Crystal; Space group; Functional; Result
Ba3 P2; #122; r²SCAN+rVV10; first-neighbor distance r(Ba–P) 3.11 Å
Sc2PtAu; Fm-3m; DFT (r2SCAN); "first-neighbor distance r(Sc–Au) 2.89 Å; first-neighbor distance r(Sc–Pt) 2.89 Å"
Al1 Mg2 Pt4 Si3; #115; DFT (r2SCAN); "first-neighbor distance r(Pt–Si) 2.33 Å; first-neighbor distance r(Pt–Al) 2.50 Å; first-neighbor distance r(Mg–Pt) 2.95 Å"
Ir1 O6 Rh1 Sr1; #149; DFT (r2SCAN); "first-neighbor distance r(Ir–O) 1.93 Å; first-neighbor distance r(Rh–O) 1.97 Å; first-neighbor distance r(Sr–O) 2.52 Å"
NpSe2Cl2; C2/m; r²SCAN+rVV10; "distance between nearest selenium atoms 2.32 Å; first-neighbor distance r(Np–Cl) 2.71 Å"
LiBa3OsO6; R-3c; DFT (r2SCAN); "first-neighbor distance r(Os–O) 1.99 Å; first-neighbor distance r(Li–O) 2.31 Å; first-neighbor distance r(Ba–O) 2.64 Å"
Se8 Ti1 Zr3; #166; r²SCAN+rVV10; "first-neighbor distance r(Ti–Se) 2.59 Å; first-neighbor distance r(Zr–Se) 2.68 Å"
K3 S6 Sc2 Tm1; #12; DFT (r2SCAN); "first-neighbor distance r(Sc–S) 2.63 Å; first-neighbor distance r(Tm–S) 2.70 Å; first-neighbor distance r(K–S) 3.11 Å"